Within r2SCAN, orthorhombic Sc<sub>2</sub>GaN<sub>3</sub> [Pmmm] is found to have a unit-cell volume of 129.6 Å³ and a number of atoms in the cell of 12.
Within r2SCAN+rVV10, monoclinic C<sub>11</sub>H<sub>17</sub>NO [C2] is found to have a volume of the unit cell of 987.6 Å³ and a number of formula units Z of 4.
Within r2SCAN, SrCa4Mg [P4/mmm] is found to have a unit-cell volume of 248.2 Å³ and a number of formula units Z of 1.
Within r2SCAN, hexagonal Zr<sub>6</sub>RuSb<sub>2</sub> [P-62m] is found to have a volume of the unit cell of 195.9 Å³ and a number of atoms in the cell of 9.
TaNbC2 [P-6m2] was studied in PBE, where its volume of the conventional unit cell equals 93.02 Å³ and its number of formula units Z equals 2.
Within HSE06, monoclinic In<sub>2</sub>Al [C2/m] is found to have a unit cell volume (12 atoms) of 281.4 Å³.
MgZr3Ir2NiGa2 [Amm2] was studied in SOGGA, where its volume of the conventional unit cell equals 300.2 Å³ and its number of formula units Z equals 2.
cubic Sn<sub>3</sub>PbTe<sub>4</sub> [Pm-3m] was studied in PBE, where its unit-cell volume (Z = 1) equals 268.7 Å³.
Within PET-OMat-S (machine-learned potential), monoclinic Ag<sub>2</sub>Li<sub>2</sub>TiS<sub>4</sub> [Cm] is found to have a cell volume V of 775.6 Å³ and a number of formula units Z of 4.
Within GFN1-xTB (tight binding), cubic VRh<sub>7</sub> [Fm-3m] is found to have a volume of the conventional unit cell (32 atoms) of 426.1 Å³ and a volume per atom of 13.32 Å³.
orthorhombic MgIn<sub>2</sub>F<sub>4</sub> [Imm2] was studied in r2SCAN, where its volume of the unit cell (14 atoms) equals 242.9 Å³ and its volume per atom equals 17.35 Å³.
Within r2SCAN, tetragonal Li<sub>5</sub>TiN<sub>3</sub> [I-4m2] is found to have a unit cell volume (Z = 2) of 177.5 Å³ and a volume per atom of 9.860 Å³.
Within r2SCAN, triclinic Mn<sub>5</sub>Ge [P-1] is found to have a unit cell volume (Z = 1) of 86.40 Å³.
orthorhombic IrGa<sub>3</sub> [Imm2] was studied in r2SCAN, where its unit cell volume (Z = 2) equals 128.5 Å³.
Pb7S4Se3 [R3m] was studied in RPBE, where its unit-cell volume (hexagonal axes) equals 1235 Å³ and its number of formula units Z equals 3.
Within r2SCAN, cubic In<sub>3</sub>O<sub>4</sub> [Fd-3m] is found to have a unit cell volume of 795.2 Å³, a number of atoms in the cell of 56 and a volume per atom of 14.20 Å³.